{"compound": "C4Cl3CoO4Pb", "space_group": "#146", "method": "HSE06+D3", "remark": "doubtful", "direction-averaged hole mass mh (harmonic mean) [m_0]": 4.423}